Computed values

Crystal  Symmetry  Case  Theory  Result
CoRh₄V₄(001) surface  No. 139  slab thickness = 5.5 Å  DFT (PBEsol)  total magnetic moment per atom 0.21 μB/atom
Cs2PuBr4  I4/mmm  -  HSE06 hybrid DFT  computed minimum direct energy gap 0.90 eV
lutetium stannate (Lu₂Sn₂O₇)  No. 227  -  r2SCAN meta-GGA  mass-specific heat capacity at 300 K 0.311 kJ/(kg K)
Nb6FeNi  Pm-3  -  r2SCAN meta-GGA  Nb-site V_zz 13.2 ×10²¹ V/m²; EFG asymmetry parameter η at the Nb site 0.23; Nb quadrupolar coupling constant C_Q (absolute value) 102 MHz; highest NQR transition frequency for Nb 17.0 MHz; Fe-site V_zz 0.00 ×10²¹ V/m²; Ni-site V_zz 0.00 ×10²¹ V/m²
ordered Ge₀.₃₇₅Si₀.₆₂₅  No. 160  uniaxial strain ∥ [0001]: +1.6%  HSE06 hybrid DFT  computed energy gap 0.94 eV
K₃Cs₂FrBr₆  No. 12  -  HSE06 hybrid DFT  computed energy gap 5.32 eV
Mg₂BaO₃  No. 36  -  DD-r2SCANH with spin-orbit coupling  computed energy gap 6.63 eV
Ga₂InAgCl₈  No. 147  -  r2SCAN+rVV10  hole effective mass in the ab plane 7.1 m_0; hole effective mass along [001] 7.0 m_0
HgP2  P63/mmc  +2% biaxial strain in the (0001) plane  rev-vdW-DF2  volume 23.3 Å3/atom
Pt₃BaP  No. 129  -  r2SCAN meta-GGA  imaginary part of the interband dielectric function at 3 eV 12; imaginary part of the interband dielectric function at 5 eV 5.6
PaLa₂Cs₂Se₆  No. 12  -  r2SCAN+rVV10  energy separation to the next valence band of the same spin 1.79 eV; ΔE to VB top of opposite spin 1.82 eV
In₂ZnPt₂  No. 164  -  r2SCAN meta-GGA  volume 18.6 Å3/atom